First-principles data

* WReB8 (P-6m2): r²SCAN formation energy -0.2 eV per atom
* Pd2NiTe6 (P-31m): SevenNet-0 (machine-learned potential) formation energy -0.3 eV per atom
* La2CeN3 (C2/c): r²SCAN formation energy -1.6 eV per atom
* Mo2Ru2CN (Pm): r2SCAN+SOC formation energy 0.1 eV per atom